DFT results

PBE run on CeZr2Mo6 (P-3m1) finished: volume of the unit cell = 339.8 Å³, number of atoms in the cell = 18
r2SCAN run on Zr₃CN₂ (P6̄2m) finished: volume of the conventional unit cell = 76.30 Å³, number of atoms in the cell = 6